Simulation summary

r²SCAN+U run on Mg15NiO16 (space group R-3m, no. 166) finished: modulus of rigidity = 133 GPa, Young's modulus = 317 GPa
r²SCAN+rVV10 run on C8H9Cl2NO4 (space group P-1, no. 2) finished: modulus of rigidity = 7.9 GPa, Young's modulus = 20.1 GPa, transverse contraction ratio = 0.27, calculated density = 1.73 g/cm³, bulk modulus (K) = 12.6 GPa, AU = 2.9
r2SCAN run on Ru4Ir5 (space group I4/mmm, no. 139) finished: modulus of rigidity = 243 GPa, Young's modulus = 596 GPa, transverse contraction ratio = 0.23, calculated density = 18.1 g/cm³, bulk modulus (K) = 363 GPa, AU = 0.23
r2SCAN run on Li2Sc2TiGa2H4 (space group I4/mmm, no. 139) finished: modulus of rigidity = 49 GPa, Young's modulus = 115 GPa
r2SCAN run on ScZrTaO6 (space group P42nm) finished: modulus of rigidity = 102 GPa, Young's modulus = 263 GPa, transverse contraction ratio = 0.29, calculated density = 6.26 g/cm³, bulk modulus (K) = 211 GPa, AU = 1.6
r2SCAN run on Hf6ON (space group R-3, no. 148) finished: modulus of rigidity = 88.9 GPa, Young's modulus = 225 GPa, transverse contraction ratio = 0.26, calculated density = 13.2 g/cm³, bulk modulus (K) = 159 GPa, AU = 0.15
r²SCAN+U run on Zn2NiAsO6 (space group C2/c, no. 15) finished: modulus of rigidity = 61.8 GPa, Young's modulus = 166 GPa, transverse contraction ratio = 0.34, calculated density = 5.83 g/cm³, bulk modulus (K) = 173 GPa, AU = 1.8
r²SCAN+U run on Sr3Cr2O7 (space group I4/mmm, no. 139) finished: modulus of rigidity = 92 GPa, Young's modulus = 229 GPa
r2SCAN run on Mg3Au2Al (space group Immm, no. 71) finished: modulus of rigidity = 29.2 GPa, Young's modulus = 77.4 GPa, transverse contraction ratio = 0.33, calculated density = 7.15 g/cm³, bulk modulus (K) = 73.1 GPa, AU = 1.0
r2SCAN run on Cu5Sn4 (space group C2/m, no. 12) finished: modulus of rigidity = 41 GPa, Young's modulus = 107 GPa
r2SCAN run on Ru2HfAl (space group P4/mmm, no. 123) finished: modulus of rigidity = 102 GPa, Young's modulus = 263 GPa, transverse contraction ratio = 0.29, calculated density = 11.2 g/cm³, bulk modulus (K) = 213 GPa, AU = 0.12
r2SCAN run on Mg5Ag6Zn (space group Immm, no. 71) finished: modulus of rigidity = 31.6 GPa, Young's modulus = 83.0 GPa, transverse contraction ratio = 0.31, calculated density = 6.57 g/cm³, bulk modulus (K) = 74.2 GPa, AU = 2.8